B20 cobalt monosilicide in P213, cobalt-site antimony (Sb_Co), 6.25% Sb; HSE; calculated occupied-unoccupied gap: 0.000 eV